Task: estimate the r²SCAN+U result for Zn2Cr5(PO4)6 (P-1).
Answer: E_hull 0.0 meV/atom and theoretical density 3.95 g/cm^3

Q: What does PET-MAD-S 1.6 (machine-learned potential) give for Nb4AuAlC2 (#187)?
A: The lowest Γ-point phonon frequency excluding acoustic modes (imaginary reported as negative) is 68.63 cm⁻¹.

Q: What does r²SCAN with spin–orbit coupling give for Nb3B2 (#127) (remark: The undoped crystal's own electrons and holes change the coefficient by 10 μV/K or more up to 10²¹ per cm³ at 300 K, up to 10²¹ at 600 K and up to 10²¹ at 900 K, and the second set's often at heavier doping and lower temperature too. Those values hang on the overlap, and on giving electrons and holes the same relaxation time. r2SCAN can close a real gap)?
A: The undoped conductivity σ along lattice vector a divided by scattering time τ at 300 K is 350 ×10¹⁸ per Ω m s, the undoped conductivity σ along lattice vector a divided by scattering time τ at 600 K is 350 ×10¹⁸ per Ω m s, the undoped conductivity σ along lattice vector a divided by scattering time τ at 900 K is 350 ×10¹⁸ per Ω m s, the undoped electrical conductivity over relaxation time along the c axis at 300 K is 570 ×10¹⁸ per Ω m s, the undoped electrical conductivity over relaxation time along the c axis at 600 K is 560 ×10¹⁸ per Ω m s and the undoped electrical conductivity over relaxation time along the c axis at 900 K is 560 ×10¹⁸ per Ω m s.

Q: What does HISS give for ZrCoZn (Cmcm)?
A: The K0 is 158 GPa.